First-principles data

According to DFT-r2SCAN, monoclinic Cu₂PO₄F (C2/c) (evaluated at temperature T = 300 K) has a frequency below which heat is carried in 100 nm grains (50%) of 117 cm-1 and a frequency below which heat is carried in 100 nm grains (90%) of 368 cm-1.

According to DFT-r2SCAN, Y2O(CN2)2 (C2/c) (at 300 K) has a frequency below which heat is carried in 100 nm grains (50%) of 84 cm-1 and a frequency below which heat is carried in 100 nm grains (90%) of 230 cm-1.